{"compound": "Li2ThN2", "space_group": "P-3", "method": "MACE-MPA-0 (machine-learned potential)", "unit cell volume (Z = 3) [Å³]": 196.4}
{"compound": "FePd3Ni4", "space_group": "I4/mmm", "method": "PBEsol", "unit-cell volume (Z = 2) [Å³]": 195.1}